Task: estimate the r2SCAN+rVV10 result for Mo3PN4 (R3m, No. 160).
Answer: volume 10.6 A^3/atom

Task: estimate the r2SCAN+U and HSE06 result for GaWMoO6 (Pc, No. 7) (remark: signs depend on the cell's orientation).
Answer: piezoelectric coefficient d31 0.3 pC/N, piezoelectric coefficient d32 0.5 pC/N, piezoelectric coefficient d33 -0.6 pC/N and piezoelectric coefficient d35 -1.5 pC/N

Q: What does r2SCAN+rVV10 give for the (100) Tl5Nb2S4Br9 surface (Immm, No. 71)?
A: The surface energy γ is 0.20 J/m².

Task: estimate the r2SCAN result for Sr2Ga3Si (Fmmm, No. 69).
Answer: Bader partial charge averaged over Sr sites 1.37 e, Bader partial charge averaged over Ga sites -0.60 e and Bader partial charge averaged over Si sites -0.95 e

Q: What does HSE06+D3 give for LuNiC2 (Amm2, No. 38)?
A: The volume is 11.1 A^3/atom.

Q: What does HSE06 give for Na2TiSb2S6 (C2/m, No. 12)?
A: The computed smallest direct gap is 1.13 eV, the computed band gap with SOC is 1.01 eV and the computed smallest same-k valence-to-conduction gap with SOC is 1.10 eV.

Task: estimate the r2SCAN result for FeCo4Ni8 (C2/m, No. 12).
Answer: normalized volume derivative of the magnetic moment, (V/M)(dM/dV) 0.52 and incompressibility K 215 GPa

When RuAsS (P21/c) is measured, the optical gap is 1.2 eV (arsenopyrite type, 298 K, approximate, diffuse reflectance).
Q: What does GW (G₀W₀@r2SCAN) give for ruarsite (RuAsS) (P21/c, No. 14)?
A: The computed E_g is 1.33 eV.